hexagonal ZrMoN (P-62m) was studied in DFT-r2SCAN, where its relative width of the superconducting gap distribution on the Fermi surface in r2SCAN, with any spin-orbit coupling correction equals 27 %, its clean-limit London penetration depth (r2SCAN, with any spin-orbit correction) equals 115 nm, its clean-limit coherence length (r2SCAN, with any SOC correction) equals 29 nm, its λ⟨ω²⟩ (r2SCAN, with any SOC correction) equals 364 meV² and its α²F-weighted log-average phonon energy from r2SCAN, including any correction for SOC equals 15.6 meV.